* monoclinic HfTiS₆ in Pm, monoclinic: rVV10 unit cell volume 160.8 Å³, number of formula units Z 1
* orthorhombic RuI₂Cl in Amm2, orthorhombic: r2SCAN+rVV10 unit cell volume 480.5 Å³, number of atoms in the cell 16
* orthorhombic Cs₂CrO₄ in Pnma, orthorhombic: DFT (r2SCAN) unit cell volume 596.7 Å³, number of atoms in the cell 28, volume per atom 21.31 Å³
* Rb6Ca5In4Cl20 in P1: r2SCAN+rVV10 volume of the conventional unit cell (Z = 1) 1129 Å³
* orthorhombic Si₃GeO₈ in P2₁2₁2, orthorhombic: DFT (PBEsol) volume of the conventional unit cell 354.4 Å³, number of atoms in the cell 24
* CdI2-type HfSe₂: PET-OMAD-S+D3(BJ) (machine-learned potential) volume of the conventional unit cell 67.57 Å³, number of formula units Z 1
* Mn2ZrSnO6 in R3: rigid-ion Morse (force field) unit cell volume (hexagonal axes, 30 atoms) 362.6 Å³
* orthorhombic Cu₃Zn in Pmm2, orthorhombic: MACE-MPA-0 (machine-learned potential) unit cell volume (Z = 1) 49.93 Å³
* rhombohedral Pb₂HfNbO₆ in R3m, rhombohedral: SevenNet-l3i5 (machine-learned potential) unit-cell volume (hexagonal axes, 30 atoms) 428.6 Å³
* rhombohedral MgHgS₂ in R3m, rhombohedral: DFT (PBE) cell volume V (hexagonal axes, 12 atoms) 299.2 Å³
* cubic Sr₄Se₃S in Pm-3m, cubic: LAK unit cell volume 245.8 Å³, number of atoms in the cell 8
* Au3CuGa2 in Pmmn: DFT (r2SCAN) unit cell volume 196.2 Å³, number of formula units Z 2